r²SCAN+rVV10 run on 4H silicon carbide (112̄0) covered by I4₁/a calcium molybdate (001) finished: work of separation W_sep = 2.26 J m⁻², shortest film–substrate distance = 1.66 Å, interface dipole potential step ΔV = -0.90 eV
DFT-PBEsol run on CuIn₃N₂S₂ [P4̄m2, tetragonal] finished: min. optical phonon freq. at Γ (imag. as negative) = 61.81 cm^-1
DFT-r2SCAN run on YNi2B2C [I4/mmm] finished: mean Bader atomic volume of yttrium = 13.2 Å3, mean Bader atomic volume of nickel = 12.0 Å3, mean Bader atomic volume of boron = 6.6 Å3, mean Bader atomic volume of carbon = 14.2 Å3
PBEsol+DMFT run on ordered Hf₀.₅Ti₀.₅TaO₄ [P2/m, monoclinic] (remark: doubtful: differences from other cells or methods may come from unequal k-meshes, smearings or other settings) finished: largest local d moment surviving at long times in the paramagnet = 0.867 μB, largest instantaneous d-shell magnetic moment = 1.334 μB, quasiparticle mass renormalization = 2.247
DFT-r2SCAN run on Pd₄P [I4₁/a, tetragonal] finished: enthalpy of formation = -0.41 eV/atom
DFT-r2SCAN run on Li₂C₂O₄ [P2₁/c, monoclinic] finished: dominant Raman mode frequency = 1479 cm^-1, strongest Raman peak area as % of total spectral area = 25, scattering efficiency of the strongest Raman line = 88 ×10⁻⁹ per cm per sr, Raman efficiency summed over all modes = 350 ×10⁻⁹ per cm per sr, average electronic dielectric constant = 2.52
r²SCAN+rVV10 run on C₁₂H₂₂N₂O₂S₂ [P1̄, triclinic] finished: ⟨q_Bader⟩(C) = 0.32 e, ⟨q_Bader⟩(H) = 0.06 e, ⟨q_Bader⟩(O) = -1.25 e, ⟨q_Bader⟩(N) = -1.29 e, ⟨q_Bader⟩(S) = -0.04 e
r²SCAN+U run on Sr₃BiMnO₆ [P2₁/c, monoclinic] finished: maximum local spin magnetic moment μ_spin within a sphere = 3.13 μB, total energy of the lowest non-AM ordering minus that of the lowest AM ordering = 0.0 meV per magnetic atom
r²SCAN+rVV10 run on Na₂ZnSn₂S₆ [Fdd2, orthorhombic] finished: sodium electric field gradient (Vzz) = 1.12 ×10²¹ V/m², EFG asymmetry parameter η at the Na site = 0.31, Na quadrupolar coupling magnitude = 2.82 MHz, Na NQR frequency ν_NQR (highest line) = 1.43 MHz, zinc electric field gradient (Vzz) = -0.75 ×10²¹ V/m², EFG asymmetry parameter η at the Zn site = 0.98
r²SCAN+rVV10 with HSE06 band edges run on BaAs2 [Pc], S on As's site, site 2a at 0.72 0.15 0.25 (remark: further charges may be stable) finished: E_ZPL (hole capture, initial charge -1) = 0.55 eV, reorganisation energy λ for hole capture by a centre of charge -1 = 0.23 eV, average phonon energy for hole capture in charge state -1 = 16 meV, classical barrier for nonradiative hole capture in charge state -1 = 0.12 eV, PL peak position for radiative hole capture by the -1 charge state = 0.33 eV, full width at half maximum of the emission band at 300 K for hole capture at charge -1 = 0.26 eV
DFT-r2SCAN run on ZrAl2Ge [I4/mmm] finished: interband part of Im ε(ω) at a photon energy of 0.5 eV = 8.5, interband part of Im ε(ω) at a photon energy of 0.75 eV = 7.6, interband part of Im ε(ω) at a photon energy of 1 eV = 43, interband part of Im ε(ω) at a photon energy of 1.25 eV = 33, interband part of Im ε(ω) at a photon energy of 1.5 eV = 28, interband part of Im ε(ω) at a photon energy of 2 eV = 33
r²SCAN+rVV10 run on Na2LaAcS4 [P2/m] finished: S 3p PDOS per atom integrated over occupied states = 4.8, band center ε_3p − E_VBM of occupied S states = -1.04 eV
DFT-r2SCAN run on BaCa₂Si₃O₉ [P1̄, triclinic] finished: ρ = 3.71 g cm⁻³, ΔE vs. competing phases = -8 meV/atom, cohesion energy = 6.33 eV/atom [expt.: density = 3.73 g/cm³ (walstromite, synthetic, X-ray cell)]
DFT-r2SCAN run on ZnCo₃S₈ [P6₃/mmc, hexagonal] finished: cell volume per atom = 16.3 Å3/atom
DFT-r2SCAN run on HfPdPtGa [F4̄3m, cubic] finished: orbital-resolved DOS at EF for Hf 5d (eV⁻¹ per Hf atom) = 0.69, orbital-resolved DOS at EF for Pd 4d (eV⁻¹ per Pd atom) = 0.33, orbital-resolved DOS at EF for Pt 5d (eV⁻¹ per Pt atom) = 0.29, orbital-resolved DOS at EF for Ga 4s (eV⁻¹ per Ga atom) = 0.041, orbital-resolved DOS at EF for Ga 4p (eV⁻¹ per Ga atom) = 0.38
DFT-r2SCAN run on GaTi₄N₂S [P6̄m2, hexagonal] finished: gallium electric field gradient (Vzz) = -15.3 ×10²¹ V/m², EFG asymmetry parameter η at the Ga site = 0.00, Ga quadrupolar coupling magnitude = 63.3 MHz, Ga NQR frequency ν_NQR (highest line) = 31.6 MHz, nitrogen electric field gradient (Vzz) = 0.13 ×10²¹ V/m², EFG asymmetry parameter η at the N site = 0.00
vdW-DF-cx run on 1T-TiS₂ [P3̄m1, trigonal] finished: enthalpy of formation = -1.40 eV/atom [expt.: formation enthalpy = -407.1 kJ/mol (hexagonal, 298 K)]
DFT-r2SCAN run on CoIrPt₄Al₈ [C2/m, monoclinic] finished: lattice constant a = 13.86 Å, length of lattice vector b = 4.198 Å, cell parameter along the c axis = 7.266 Å, ρ = 9.951 g cm⁻³, average nearest-neighbor distance = 2.523 Å, ∠(a, c) of the conventional cell = 100.0 °
DFT-PBEsol run on ZrMnSi [Pnma, orthorhombic] finished: ρ = 6.41 g cm⁻³, density of states at the Fermi energy = 0.64 per eV per atom
r²SCAN+rVV10 run on C₁₀H₁₆Cl₄N₆Pd [P1̄, triclinic] finished: stiffness matrix element C24 = 3.2 GPa, stiffness matrix element C25 = 0.0 GPa, stiffness matrix element C26 = -1.5 GPa, stiffness matrix element C34 = 6.5 GPa, stiffness matrix element C35 = -1.9 GPa, stiffness matrix element C36 = -0.5 GPa
r²SCAN with HSE06 band edges run on ordered Ba₀.₇₅Sr₀.₂₅TiO₃ [I4mm, tetragonal], V_Ti (remark: further charges may be stable; By its imaginary polar vibration the perfect crystal would distort at 0 K, and these numbers are for the undistorted form) finished: (+2/+1) defect level above the top of the valence band = 0.31 eV, (+2/+1) defect level below the bottom of the conduction band = 3.01 eV, (+1/-4) defect level above the top of the valence band = 0.97 eV, (+1/-4) defect level below the bottom of the conduction band = 2.36 eV
DFT-HSE06 run on AgPdO(AsO₄) [C2/c, monoclinic] finished: calculated min. direct gap = 1.01 eV, calculated E_gap with SO coupling = 0.72 eV, calculated smallest same-k valence-to-conduction gap with SOC = 1.01 eV
DFT-PBEsol run on ZrAgGa2 [P4/mmm], +1.5% biaxial strain in the (001) plane finished: min. optical phonon freq. at Γ (imag. as negative) = 95.47 cm^-1
DFT-r2SCAN run on MoSi [Cmcm, orthorhombic] finished: molybdenum electric field gradient (Vzz) = -4.55 ×10²¹ V/m², EFG asymmetry parameter η at the Mo site = 0.22, Mo quadrupolar coupling magnitude = 2.42 MHz, Mo NQR frequency ν_NQR (highest line) = 0.720 MHz, silicon electric field gradient (Vzz) = -2.39 ×10²¹ V/m², EFG asymmetry parameter η at the Si site = 0.09
PBEsol+DMFT at 600 K with a fixed double counting, paramagnetic run on ZrTi3CrMn3Fe4 [Cm] finished: DMFT spectral gap in the paramagnetic state = 0.0 eV, m*/m_DFT from DMFT = 2.17, electronic specific heat coefficient γ per formula unit from dynamical mean-field theory = 129.2 mJ/(mol K²), maximum instantaneous local moment along a single axis (DMFT) = 2.51 μB, largest long-time local moment (z component, paramagnetic DMFT) = 1.49 μB
a test of r²SCAN's magnetic order (no splitting calculated) run on TiTcO₄ [P4̄2₁m, tetragonal] (remark: not an altermagnet) finished: average altermagnetic spin splitting (HSE06) = 0.000 eV
DFT-r2SCAN run on Zr2NbFe5B2 [P4/mbm] finished: unscreened Drude plasma energy = 2.56 eV, lowest volume plasmon energy Ep = 20.37 eV, αs (opaque sample) = 44 %, VLT (10 nm film) = 12 %, hyperbolic window width = 0.00 eV, average imaginary part of the interband relative permittivity (800–2500 nm) = 22
an optimally tuned hybrid with spin-orbit coupling run on Mg₆Se₅S [C2/m, monoclinic] finished: calculated Eg = 3.38 eV
DFT-HSE06 run on argyrodite Li₆O(PO₄)Cl finished: calculated Eg = 7.29 eV
PET-OMat-S (machine-learned potential) run on Zr₂Si [I4/mcm, tetragonal] finished: min. optical phonon freq. at Γ (imag. as negative) = 140.3 cm^-1
HSE06 with spin–orbit coupling run on Ca₄ZnO₅ [I4, tetragonal], hole-type charge carriers finished: (PF/τ)_max (300 K) = 40 ×10¹⁰ W/(m K² s), (PF/τ)_max (600 K) = 46 ×10¹⁰ W/(m K² s), (PF/τ)_max (900 K) = 47 ×10¹⁰ W/(m K² s)
r²SCAN+U run on NiP₄O₁₁ [P1̄, triclinic] finished: B/G ratio = 1.04, longitudinal sound velocity vL = 5.51 km s⁻¹, transverse sound velocity = 3.58 km s⁻¹, Debye sound velocity vD = 3.92 km s⁻¹, Debye temperature TD = 507 K, minimum lattice thermal conductivity = 1.3 W/m·K